DFT results

r²SCAN+U run on double perovskite Ba2CoWO6 finished: C11 = 202 GPa, C12 = 111 GPa, C44 = 88.8 GPa
r2SCAN meta-GGA run on monoclinic AgZn2WO6 [No. 12] finished: C44 = 36.5 GPa, C55 = 73.0 GPa, C66 = 48.0 GPa, C15 = -73.1 GPa, C25 = -28.1 GPa, C35 = -25.8 GPa
r2SCAN meta-GGA run on HfRuPtZn [F-43m] finished: C11 = 294 GPa, C12 = 163 GPa, C44 = 107 GPa
r2SCAN meta-GGA run on monoclinic Ag2ZrF6 [No. 14] finished: C44 = 6.2 GPa, C55 = 7.3 GPa, C66 = 6.1 GPa, C15 = 4.9 GPa, C25 = 5.3 GPa, C35 = 3.8 GPa
r2SCAN meta-GGA run on AgRu(SO4)2 [C2/m] finished: C44 = 28.3 GPa, C55 = 17.7 GPa, C66 = 33.0 GPa, C15 = 14.4 GPa, C25 = 19.4 GPa, C35 = 17.9 GPa
r²SCAN+U run on monoclinic CoP2O6 [No. 15] finished: C46 = -7.2 GPa
r2SCAN meta-GGA run on orthorhombic Ta3NbW4 [No. 47] finished: C11 = 373 GPa, C12 = 190 GPa, C13 = 190 GPa, C22 = 347 GPa, C23 = 221 GPa, C33 = 348 GPa
r2SCAN meta-GGA run on monoclinic Mg7Ga3 [No. 12] finished: C11 = 72.2 GPa, C12 = 37.8 GPa, C13 = 36.2 GPa, C22 = 86.6 GPa, C23 = 25.1 GPa, C33 = 69.8 GPa
r2SCAN meta-GGA run on triclinic AgZnF5 [No. 2] finished: C24 = -8.9 GPa, C25 = -14.9 GPa, C26 = 18.5 GPa, C34 = -5.1 GPa, C35 = -1.0 GPa, C36 = 3.1 GPa
r²SCAN+rVV10 run on monoclinic La4NSe2S [No. 10] finished: C44 = 65.8 GPa, C55 = 62.9 GPa, C66 = 49.2 GPa, C15 = -23.6 GPa, C25 = 24.7 GPa, C35 = 0.0 GPa
r2SCAN meta-GGA run on monoclinic TmTaO4 [No. 13] finished: C44 = 59.3 GPa, C55 = 79.1 GPa, C66 = 76.6 GPa, C15 = 18.8 GPa, C25 = -8.1 GPa, C35 = 15.0 GPa
r2SCAN meta-GGA run on orthorhombic BaCa2Au3 [No. 65] finished: C11 = 75.4 GPa, C12 = 34.7 GPa, C13 = 34.3 GPa, C22 = 73.5 GPa, C23 = 33.4 GPa, C33 = 67.3 GPa
r2SCAN meta-GGA run on monoclinic KNdP4O12 [No. 4] finished: C11 = 88.3 GPa, C12 = 16.6 GPa, C13 = 35.9 GPa, C22 = 92.7 GPa, C23 = 29.1 GPa, C33 = 101 GPa
r²SCAN+U run on monoclinic Ca2TaMoO6 [No. 14] finished: C11 = 269 GPa, C12 = 151 GPa, C13 = 91.6 GPa, C22 = 305 GPa, C23 = 93.4 GPa, C33 = 328 GPa
r2SCAN meta-GGA run on RbHB2P2O9 [P21/c] finished: C44 = 25.7 GPa, C55 = 25.6 GPa, C66 = 38.1 GPa, C15 = 3.9 GPa, C25 = 3.2 GPa, C35 = -1.6 GPa
r²SCAN+rVV10 run on monoclinic GaH2(BH4) [No. 15] finished: C44 = 4.6 GPa, C55 = 8.2 GPa, C66 = 5.9 GPa, C15 = 5.2 GPa, C25 = 1.8 GPa, C35 = 5.4 GPa
r2SCAN meta-GGA run on tetragonal Ta5Ge3 [No. 140] finished: C11 = 397 GPa, C12 = 117 GPa, C13 = 142 GPa, C33 = 340 GPa, C44 = 118 GPa, C66 = 115 GPa
r²SCAN+rVV10 run on monoclinic Y6RhTe5 [No. 12] finished: C46 = 10.7 GPa
r2SCAN meta-GGA run on hexagonal Y3Mg3Ag2Zn [No. 189] finished: C11 = 87.1 GPa, C12 = 38.0 GPa, C13 = 55.5 GPa, C33 = 73.8 GPa, C44 = 42.9 GPa
r2SCAN meta-GGA run on hexagonal Dy2RhSi3 [No. 194] finished: C11 = 273 GPa, C12 = 90.9 GPa, C13 = 51.1 GPa, C33 = 156 GPa, C44 = 67.9 GPa
r2SCAN meta-GGA run on triclinic Sr3Ca3Ru4O14 [No. 1] finished: C44 = 66.6 GPa, C55 = 69.4 GPa, C66 = 92.8 GPa, C14 = 0.4 GPa, C15 = 2.7 GPa, C16 = 0.6 GPa
r2SCAN meta-GGA run on Y5TaRu6 [Immm] finished: C11 = 215 GPa, C12 = 76.8 GPa, C13 = 117 GPa, C22 = 245 GPa, C23 = 79.7 GPa, C33 = 210 GPa
r2SCAN meta-GGA run on ZnGa2Sn2 [P4/mbm] finished: C11 = 85.7 GPa, C12 = 49.6 GPa, C13 = 36.2 GPa, C33 = 76.0 GPa, C44 = 9.1 GPa, C66 = 11.4 GPa
r2SCAN meta-GGA run on Cu3(PO4)2 [P-1] finished: C44 = 52.5 GPa, C55 = 47.6 GPa, C66 = 75.9 GPa, C14 = -14.5 GPa, C15 = 34.9 GPa, C16 = -26.6 GPa
r2SCAN meta-GGA run on tetragonal ScCu2Zn4 [No. 139] finished: C11 = 181 GPa, C12 = 92.4 GPa, C13 = 58.0 GPa, C33 = 232 GPa, C44 = 43.9 GPa, C66 = 56.7 GPa
r²SCAN+U run on In2AlMoO6 [R3] finished: C15 = -24.9 GPa
r2SCAN meta-GGA run on orthorhombic BaSr2Au4 [No. 71] finished: C44 = 20.6 GPa, C55 = 15.7 GPa, C66 = 27.6 GPa
r2SCAN meta-GGA run on orthorhombic GaSnF5 [No. 71] finished: C11 = 166 GPa, C12 = 75.8 GPa, C13 = 25.1 GPa, C22 = 100 GPa, C23 = 24.7 GPa, C33 = 223 GPa
r2SCAN meta-GGA run on orthorhombic La3WC3 [No. 63] finished: C44 = 46.9 GPa, C55 = 37.8 GPa, C66 = 37.5 GPa
r2SCAN meta-GGA run on monoclinic Yb(CH3ON)2(HCO2)3 [No. 5] finished: C46 = 0.9 GPa
r2SCAN meta-GGA run on tetragonal MgPt2Ga [No. 139] finished: C11 = 227 GPa, C12 = 171 GPa, C13 = 127 GPa, C33 = 237 GPa, C44 = 75.7 GPa, C66 = 129 GPa
r²SCAN+rVV10 run on monoclinic SnTaS4 [No. 12] finished: C46 = -16.4 GPa